| compound | symmetry | method | result |
|---|---|---|---|
| Mo₃Ru₄Zn | R-3m | hybrid DFT (HSE06) | volume of the conventional unit cell (hexagonal axes, 24 atoms) 339.7 Å³ |
| CoGe₂ | Fm-3m | DFT-LDA | volume of the conventional unit cell (12 atoms) 169.9 Å³; volume per atom 14.16 Å³ |
| rock-salt LaSe | Fm-3m | vdW-DF3-opt2 | volume of the conventional unit cell (Z = 4) 222.6 Å³; volume per atom 27.83 Å³ |
| AgNiFeSnO₅ | Pmn2₁ | r2SCAN+U | volume of the conventional unit cell (18 atoms) 219.6 Å³ |
| Ca₁₀CuAg | I4/mmm | DFT-LDA | volume of the conventional unit cell (Z = 2) 799.7 Å³ |
| BaCuSbSe₃ | Cmcm | r2SCAN+rVV10 | volume of the conventional unit cell 612.7 Å³; number of atoms in the cell 24 |
| CdTe | P-3m1 | r2SCAN+rVV10 | volume of the conventional unit cell 134.5 Å³; number of formula units Z 2 |
| K2Li4LuScSb4 | C2/m | DFT (PBEsol) | volume of the conventional unit cell 612.4 Å³; number of atoms in the cell 24; volume per atom 25.52 Å³ |
| Ta₁₀MoW | P-1 | HISS | volume of the conventional unit cell 212.3 Å³; number of formula units Z 1 |
| CoSn₂ | I4/mcm | TM | volume of the conventional unit cell (Z = 4) 211.3 Å³ |
| Ti2MoAl | P42/mmc | hybrid DFT (HSE06) | volume of the conventional unit cell 126.7 Å³; number of formula units Z 2; volume per atom 15.83 Å³ |
| TiRuSi₂ | P4/mmm | DFT (PBE) | volume of the conventional unit cell (Z = 1) 54.84 Å³ |